Within r²SCAN+U, Bi2CoAlO6 (R3) is found to have a mean atoms-in-molecules (AIM) charge on Bi of 1.97 e, a mean atoms-in-molecules (AIM) charge on Co of 1.54 e, a mean atoms-in-molecules (AIM) charge on Al of 2.59 e and a mean atoms-in-molecules (AIM) charge on O of -1.35 e. Within r²SCAN+rVV10, CsAt2 (I4/mmm) is found to have a heat of formation of -1.07 eV atom⁻¹. Within an optimally tuned hybrid, olivine-type Mg2SiS4 is found to have a computed band gap of 4.89 eV. Within HSE, BaPb2Ti2O7 (barium lead titanium oxide) (R32) is found to have a computed band gap of 4.25 eV. BaRhPt intermetallic (Imma) was studied in r²SCAN, where its heat of formation equals -0.56 eV atom⁻¹. Within r²SCAN, the (111) surface of UV2Al20 (Fd-3m) (ending in U over 3 Al and, on the other side, ending in 3 Al over 3 Al and 6 Al) is found to have a surface energy averaged over both terminations of 1.22 J m⁻² and a mean tensile surface stress τ (in-plane average) of 2.0 N/m. Within r²SCAN, KNa2Hg4 intermetallic (I4/mmm) is found to have a ⟨V_Bader⟩(K) of 21.8 Å³, a ⟨V_Bader⟩(Na) of 10.7 Å³ and a ⟨V_Bader⟩(Hg) of 38.2 Å³. amorphous Sn42Ga29In15Zn14 oxide was studied in r²SCAN+rVV10 (remark: a learned potential made the glass), where its vibrational specific heat (harmonic, T = 100 K) equals 0.173 J g⁻¹ K⁻¹, its vibrational specific heat (harmonic, T = 150 K) equals 0.257 J g⁻¹ K⁻¹, its vibrational specific heat (harmonic, T = 200 K) equals 0.323 J g⁻¹ K⁻¹, its vibrational specific heat (harmonic, T = 250 K) equals 0.372 J g⁻¹ K⁻¹, its vibrational specific heat (harmonic, T = 300 K) equals 0.408 J g⁻¹ K⁻¹ and its vibrational specific heat (harmonic, T = 400 K) equals 0.454 J g⁻¹ K⁻¹. Within r²SCAN, CaCuMg30O32 (P4/mmm) (at 600 K) is found to have a frequency below which phonons contribute 50% of κL in 100 nm grains of 136 cm-1 and a frequency below which phonons contribute 90% of κL in 100 nm grains of 369 cm-1. Within r²SCAN, Pt3Ag2 intermetallic (I4/mmm) is found to have a NN Ag–Ag separation of 2.78 angstrom and a NN Pt–Pt separation of 2.78 angstrom. SrPb3Dy2Ta2O12 (P21) was studied in r²SCAN, where its shear modulus equals 60 GPa and its tensile modulus equals 153 GPa. Within r²SCAN, Ba2AgZn3Ga4 intermetallic (P-4m2) is found to have a Ga 4s orbital occupancy per atom of 1.6, an occupied Ga 4s band center relative to the Fermi level of -5.92 eV, a Ga 4p orbital occupancy per atom of 2.9 and an occupied Ga 4p band center relative to the Fermi level of -2.17 eV. Within r²SCAN, YMgFe intermetallic (Cmcm) is found to have a mean atoms-in-molecules (AIM) charge on Y of 1.40 e, a mean atoms-in-molecules (AIM) charge on Mg of 0.17 e and a mean atoms-in-molecules (AIM) charge on Fe of -1.57 e. CaAgSn2S4 (calcium silver tin sulfide) (P2/m) was studied in r²SCAN, where its bare plasma frequency ωpl equals 2.73 eV, its root-mean-square Fermi velocity equals 5.27 ×10⁵ m/s, its ρλ equals 37.3 ×10⁻¹⁶ Ω m², its ωp,min equals 2.42 eV, its highest plasma frequency ωp in any direction equals 2.96 eV and its ρλ along the most favorable axis equals 33.6 ×10⁻¹⁶ Ω m². Ca4H3F5 (Pm) was studied in r²SCAN (remark: doubtful), where its direction-averaged hole mass mh (harmonic mean) equals 2.824 m0. CsCdIn3 intermetallic (I4mm) was studied in r²SCAN+rVV10, where its magnetic moment equals 0.00 μ_B/atom.